1. Ge3Re4Se6 (Imm2): r²SCAN+rVV10 calculated least direct gap 0.15 eV
2. brucite MgO2H2: vdW-DF3-opt2 calculated least direct gap 4.40 eV
3. K2SnBr6 (P21/c): HSE06 calculated least direct gap 2.82 eV
4. NaAgF4 (I4/mcm): HSE06 calculated least direct gap 3.79 eV, density 4.14 g/cm³, energy above competing phases -105 meV/atom; vs measured: density = 4.23 g/cm³ (KBrF4 type, powder, X-ray density)
5. HgBi2O2Se2 (P-4m2): HSE06+D3 calculated least direct gap 1.95 eV, density 9.63 g/cm³, energy above competing phases 21 meV/atom
6. Ca2SbI (R-3m): HSE06 calculated least direct gap 2.17 eV
7. beta-CdAg2I4 (I-4): HSE06 calculated least direct gap 2.86 eV
8. Li2SiO3 (Cmc21): r²SCAN+D4 calculated least direct gap 6.43 eV
9. SiH2 (Cmcm): HSE06 calculated least direct gap 3.94 eV
10. Na2TeO3 (P63): r2SCAN calculated least direct gap 4.24 eV
11. AuCs (P213): HSE06 calculated least direct gap 2.62 eV
12. HgBiSe2Br (C2/m): HSE06 calculated least direct gap 1.23 eV
13. La2Ti3Si2O13 (P1): HSE06 calculated least direct gap 4.07 eV
14. ScLuTm2O6 (R3): HSE06 (remark: 4f levels left out) calculated least direct gap 6.29 eV
15. ordered Cs0.5K1.5O (P-3m1): HSE06 calculated least direct gap 2.29 eV, density 2.87 g/cm³, energy above competing phases 29 meV/atom
16. UPdO4 (P21/c), NSP calculation: r2SCAN calculated least direct gap 1.15 eV
17. NH4BF4 (F-43m): r²SCAN+rVV10 calculated least direct gap 7.74 eV
18. RuTiLiO4 (Imm2): HSE06 calculated least direct gap 1.97 eV
19. ScNa5O4 (Pmmn): HSE06 calculated least direct gap 4.19 eV
20. CsBeI3 (Immm): HSE06 calculated least direct gap 4.96 eV
21. Ni2V2O7 (C2/m): r²SCAN+U calculated least direct gap 2.37 eV
22. NbS2Cl2 (P-1): HSE06 calculated least direct gap 2.55 eV
23. Al5Mg3YSi3N12 (P1): HSE06 calculated least direct gap 5.05 eV
24. Rb3BP2 (C2/c): HSE06 calculated least direct gap 2.57 eV
25. ThLa2O5 (R-3m): HSE06 calculated least direct gap 5.69 eV
26. RbAs (P21/c): HSE06 calculated least direct gap 1.37 eV
27. BiPaO4 (R-3m): HSE06 calculated least direct gap 4.32 eV
28. Ho4Ba3O9 (R3): HSE06 (remark: 4f levels left out) calculated least direct gap 5.15 eV
29. LiNi2MnO4 (Cmce): r²SCAN+U calculated least direct gap 1.69 eV
30. Ca5P8 (C2/m): HSE06 calculated least direct gap 1.91 eV
31. HgIn2Se2 (P-3m1): HSE06 calculated least direct gap 1.06 eV
32. Hg2MoO2F4 (P1): HSE06 calculated least direct gap 3.30 eV